Crystal, Symmetry, Theory, Mobility of holes at 600 K by AMSET [cm²/(V s)], Peak power factor with holes at 600 K by AMSET [μW/(cm K²)], Seebeck coefficient with 10¹⁹ holes per cm³ at 600 K by AMSET [μV/K], Peak figure of merit with holes at 600 K for an assumed lattice, Mobility of holes at 600 K by AMSET along the second-best axis [cm²/(V s)], Rate at which polar phonons scatter holes in the pure crystal at 600 K [per ps]
Sn3SrSe4, Pm, "AMSET without the carriers' screening of phonons (r2SCAN's bands fitted to HSE06's, with spin-orbit coupling)", 35, 4.5, 264, 0.24, 43, 146.9